First-principles data

We ran DFT (LDA) on the Cu-Co-Pt-Pd compound CuCoPtPd in Pmmm and found that its density of states N(E) averaged over approximately EF ± 0.2 eV is 1.457 states/eV per atom, its near-EF spin polarization is -67.99 % and its maximum spin magnetic moment on a single atom is 1.817 Bohr magnetons.

We ran r2SCAN+rVV10 on an I-42m Zr3GeO8(001)/Fm-3m ScN(100) stack and found that its W_sep is 1.56 J/m2, its shortest film–substrate distance is 2.03 angstrom and its interfacial dipole is 1.62 eV.

When B3Be4CsO9 in Pnma (temp. 600 K) is calculated with DFT (r2SCAN), the κph ∥ a is 2.8 W/(m·K), the κ_lat (b axis) is 2.7 W/(m·K) and the κph ∥ c is 2.1 W/(m·K).

We ran r2SCAN+rVV10 on an I-42d ZnSnP2(110)/P-4m2 AlInP2(100) [zincblende (110)] stack and found that its W_sep is 2.04 J/m2, its shortest cross-interface distance d_min is 2.36 angstrom and its interfacial dipole is 0.00 eV.

We ran rVV10 on ordered HfS0.5SeTe0.5 in P3m1 and found that its frequency of the lowest Γ-point optical mode (negative values denote imaginary frequencies) is 20.85 1/cm.

We ran DFT (r2SCAN) on AsC2Nb4Zn in P-6m2 and found that its EFG tensor eigenvalue Vzz for Zn is -8.17 ×10²¹ V/m², its (Vxx − Vyy)/Vzz at the Zn site is 0.00, its modulus of the zinc nuclear quadrupole coupling e²Qq/h is 24.1 MHz, its highest Zn NQR frequency is 7.23 MHz, its EFG tensor eigenvalue Vzz for C is 0.16 ×10²¹ V/m² and its (Vxx − Vyy)/Vzz at the C site is 0.00.

We ran DFT (r2SCAN) on Sr2Ir4AlSi3 in P-4m2 and found that its modulus of the aluminum nuclear quadrupole coupling e²Qq/h is 1.86 MHz and its highest Al NQR frequency is 0.558 MHz.

We ran hybrid DFT (HSE06) on LiMnTiO4 (lithium manganese titanium oxide) in C2/c and found that its calculated minimum vertical gap between the valence and conduction bands is 2.88 eV.

We ran DFT (PBEsol) on the (116) surface of ordered HgGe0.5Si0.5As2 in I-4 and found that its surface energy σ is 0.53 J/m2.

We ran r2SCAN with HSE06 band edges on Li on Mg's site in Mg2(BO3)F in Pnma (site 4c at 0.13 0.25 0.57) (remark: further charges may be stable) and found that its unpaired electron count at charge 0 is 1 and its unpaired electron count at charge -1 is 0.00.

When Ge/Si on Si0.75Ge0.25(001) is calculated with HSE06 + spin-orbit coupling, the electron barrier from the first layer into the second layer is -0.548 eV, the hole barrier from the first layer into the second layer is 0.926 eV, the calculated bandgap of the first layer is 0.583 eV and the calculated bandgap of the second layer is 0.961 eV. In the lab, the interface of Si with Ge shows a conduction band offset of 0.05 eV (in size, (001) face, Ge deposited by CVD on (001) Si, probably not pseudomorphic, reverse-bias capacitance) and a valence band offset of 0.83 eV (in size, film, Ge pseudomorphically strained on Si, X-ray photoelectron spectroscopy).

When free holes in magnesium tetrachloroaluminate in C2/c is calculated with HSE06 + spin-orbit coupling (remark: The holes are so heavy that they may hop rather than move in bands, which the calculation assumes), the S at carrier concentration 1e+18 cm⁻³ and T = 900 K is 837 μV/K, the S at carrier concentration 1e+19 cm⁻³ and T = 900 K is 638 μV/K, the S at carrier concentration 1e+20 cm⁻³ and T = 900 K is 440 μV/K and the S at carrier concentration 1e+21 cm⁻³ and T = 900 K is 241 μV/K.

When Rh6In2Sn3B2 (rhodium indium tin boride) in P-62m is calculated with DFT (r2SCAN), the intensity reflection coefficient at 450 nm is 44 %, the intensity reflection coefficient at 550 nm is 49 %, the intensity reflection coefficient at 633 nm is 52 % and the intensity reflection coefficient at 650 nm is 53 %.

We ran DFT (PBEsol) on Pb2SnS3 in Immm (+1% biaxial strain in the (010) plane) and found that its mean atomic volume is 25.4 Å^3/atom.

When FeHf4S8 in C2/m is calculated with DFT (r2SCAN), the N(EF) is 0.31 per eV per atom.

When Ba2N2Te in C2/m is calculated with r2SCAN+rVV10, the largest on-site spin moment (sphere-integrated) is 0.23 Bohr magnetons.